Calculated properties

1. NiAs-type ScTe (space group P63/mmc), +2.4% uniaxial strain along [0001], other dimensions held: r²SCAN (ρλ)_ab 26.69 10⁻¹⁶ Ω m², c-axis resistivity–mean free path product 12.94 10⁻¹⁶ Ω m², E(ε) − E(0) 4.849 meV/atom, axial stress under uniaxial loading (tensile positive) 2.482 GPa
2. palladium diselenide (space group P-3m1), keeping the PdTe₂ lattice: rev-vdW-DF2 (ρλ)_ab 19.86 10⁻¹⁶ Ω m², c-axis resistivity–mean free path product 26.18 10⁻¹⁶ Ω m²
3. MoB (space group P-6m2), on the lattice of MoC: r²SCAN (ρλ)_ab 6.092 10⁻¹⁶ Ω m², c-axis resistivity–mean free path product 3.699 10⁻¹⁶ Ω m²
4. L11 PtAg (space group R-3m): r²SCAN (ρλ)_ab 7.295 10⁻¹⁶ Ω m², c-axis resistivity–mean free path product 14.65 10⁻¹⁶ Ω m²
5. 4H-Ag (space group P63/mmc), at 5 GPa: r²SCAN (ρλ)_ab 8.368 10⁻¹⁶ Ω m², c-axis resistivity–mean free path product 8.598 10⁻¹⁶ Ω m²
6. Ta₂MoN₃ (space group P-6m2): GGA-PBEsol (ρλ)_ab 10.78 10⁻¹⁶ Ω m², c-axis resistivity–mean free path product 16.29 10⁻¹⁶ Ω m², Poisson's ratio from the Hill-averaged bulk and shear moduli 0.262, longitudinal wave speed cL in a polycrystal 6.929 km/s, polycrystalline transverse sound velocity 3.935 km/s, ΘD (elastic) 596.6 K
7. Ti₂HfC₂N (space group I4mm): GGA-PBEsol (ρλ)_ab 12.68 10⁻¹⁶ Ω m², c-axis resistivity–mean free path product 11.89 10⁻¹⁶ Ω m², Poisson's ratio from the Hill-averaged bulk and shear moduli 0.198, longitudinal wave speed cL in a polycrystal 8.047 km/s, polycrystalline transverse sound velocity 4.937 km/s, ΘD (elastic) 739.6 K
8. B11 ZrAg (space group P4/nmm): r²SCAN (ρλ)_ab 12.17 10⁻¹⁶ Ω m², c-axis resistivity–mean free path product 16.58 10⁻¹⁶ Ω m²
9. platinum (space group Fm-3m), -1.5% equibiaxial strain in (001): LDA (ρλ)_ab 3.409 10⁻¹⁶ Ω m², c-axis resistivity–mean free path product 3.506 10⁻¹⁶ Ω m²
10. bct indium, external pressure of 2 GPa: WC (ρλ)_ab 6.524 10⁻¹⁶ Ω m², c-axis resistivity–mean free path product 7.410 10⁻¹⁶ Ω m²
11. TiMoC (space group P3m1): r²SCAN (ρλ)_ab 37.34 10⁻¹⁶ Ω m², c-axis resistivity–mean free path product 30.76 10⁻¹⁶ Ω m²
12. L12 ScPt₃ (space group Pm-3m), +1.5% uniaxial deformation along [001]: GGA-PBEsol (ρλ)_ab 10.05 10⁻¹⁶ Ω m², c-axis resistivity–mean free path product 10.39 10⁻¹⁶ Ω m², E(ε) − E(0) 2.381 meV/atom, axial stress under uniaxial loading (tensile positive) 3.178 GPa
13. face-centered cubic iridium, +3% equibiaxial strain in (001): LDA (ρλ)_ab 3.564 10⁻¹⁶ Ω m², c-axis resistivity–mean free path product 4.061 10⁻¹⁶ Ω m², E(ε) − E(0) 49.55 meV/atom, direction-averaged in-plane stress σip (positive for tension) 18.38 GPa
14. Zr2CN (space group R3m): GGA-PBEsol (ρλ)_ab 16.54 10⁻¹⁶ Ω m², c-axis resistivity–mean free path product 14.89 10⁻¹⁶ Ω m²
15. hexagonal close-packed yttrium: GGA-PBEsol (ρλ)_ab 13.98 10⁻¹⁶ Ω m², c-axis resistivity–mean free path product 6.297 10⁻¹⁶ Ω m²
16. TiMoN (space group I41md): r²SCAN (ρλ)_ab 12.03 10⁻¹⁶ Ω m², c-axis resistivity–mean free path product 17.40 10⁻¹⁶ Ω m², Poisson's ratio from the Hill-averaged bulk and shear moduli 0.306, longitudinal wave speed cL in a polycrystal 7.118 km/s, polycrystalline transverse sound velocity 3.761 km/s, ΘD (elastic) 547.4 K
17. CoRhAl₃ (space group P3m1): GGA-PBEsol (ρλ)_ab 7.991 10⁻¹⁶ Ω m², c-axis resistivity–mean free path product 10.92 10⁻¹⁶ Ω m², Poisson's ratio from the Hill-averaged bulk and shear moduli 0.296, longitudinal wave speed cL in a polycrystal 6.638 km/s, polycrystalline transverse sound velocity 3.571 km/s, ΘD (elastic) 489.2 K
18. beta-tin (space group I4₁/amd), +2.4% equibiaxial strain in (001): r²SCAN (ρλ)_ab 8.248 10⁻¹⁶ Ω m², c-axis resistivity–mean free path product 9.776 10⁻¹⁶ Ω m², direction-averaged in-plane stress σip (positive for tension) 1.622 GPa
19. TiCd (space group P4/nmm), +2% equibiaxial strain in (001): r²SCAN (ρλ)_ab 14.83 10⁻¹⁶ Ω m², c-axis resistivity–mean free path product 18.59 10⁻¹⁶ Ω m², direction-averaged in-plane stress σip (positive for tension) 2.917 GPa
20. δ-WN (space group P-6m2): GGA-PBEsol (ρλ)_ab 5.407 10⁻¹⁶ Ω m², c-axis resistivity–mean free path product 4.811 10⁻¹⁶ Ω m²
21. B2 RuAl (space group Pm-3m), -2.25% biaxial strain in the (111) plane, other dimensions held: GGA-PBEsol (ρλ)_ab 5.266 10⁻¹⁶ Ω m², c-axis resistivity–mean free path product 5.429 10⁻¹⁶ Ω m², E(ε) − E(0) 23.41 meV/atom, direction-averaged in-plane stress σip (positive for tension) -13.44 GPa
22. rock-salt lanthanum monoselenide (space group Fm-3m), +0.5% equibiaxial strain in (001): GGA-PBEsol (ρλ)_ab 11.89 10⁻¹⁶ Ω m², c-axis resistivity–mean free path product 11.51 10⁻¹⁶ Ω m², E(ε) − E(0) 0.884 meV/atom, direction-averaged in-plane stress σip (positive for tension) 1.010 GPa
23. diyttrium carbide (space group R-3m), external pressure of 6 GPa: GGA-PBEsol (ρλ)_ab 13.66 10⁻¹⁶ Ω m², c-axis resistivity–mean free path product 24.21 10⁻¹⁶ Ω m²
24. breithauptite (nickel antimonide), +1.5% uniaxial deformation along [0001]: GGA-PBEsol (ρλ)_ab 9.363 10⁻¹⁶ Ω m², c-axis resistivity–mean free path product 10.22 10⁻¹⁶ Ω m², E(ε) − E(0) 1.480 meV/atom, axial stress under uniaxial loading (tensile positive) 2.157 GPa
25. platinum monogermanide (space group P6₃/mmc), keeping the PtSn lattice: GGA-PBEsol (ρλ)_ab 8.696 10⁻¹⁶ Ω m², c-axis resistivity–mean free path product 11.56 10⁻¹⁶ Ω m²
26. WAlN₂ (space group P3m1): r²SCAN (ρλ)_ab 16.09 10⁻¹⁶ Ω m², c-axis resistivity–mean free path product 7.791 10⁻¹⁶ Ω m²
27. α-titanium, -0.8% equibiaxial strain in (0001): AM05 (ρλ)_ab 12.62 10⁻¹⁶ Ω m², c-axis resistivity–mean free path product 9.537 10⁻¹⁶ Ω m², E(ε) − E(0) 1.405 meV/atom, direction-averaged in-plane stress σip (positive for tension) -1.627 GPa
28. CdI2-type palladium ditelluride, +1.2% equibiaxial strain in (0001): GGA-PBEsol (ρλ)_ab 11.67 10⁻¹⁶ Ω m², c-axis resistivity–mean free path product 14.52 10⁻¹⁶ Ω m², E(ε) − E(0) 2.580 meV/atom, direction-averaged in-plane stress σip (positive for tension) 1.442 GPa
29. LiAg (space group P-6m2): GGA-PBE (ρλ)_ab 9.107 10⁻¹⁶ Ω m², c-axis resistivity–mean free path product 11.01 10⁻¹⁶ Ω m²
30. TiTaRu₂ (space group P-6m2): GGA-PBEsol (ρλ)_ab 7.160 10⁻¹⁶ Ω m², c-axis resistivity–mean free path product 12.04 10⁻¹⁶ Ω m²
31. AlB2-type scandium diboride: r²SCAN (ρλ)_ab 9.905 10⁻¹⁶ Ω m², c-axis resistivity–mean free path product 12.02 10⁻¹⁶ Ω m²
32. Hf2CN (space group R3m): GGA-PBEsol (ρλ)_ab 15.71 10⁻¹⁶ Ω m², c-axis resistivity–mean free path product 14.85 10⁻¹⁶ Ω m²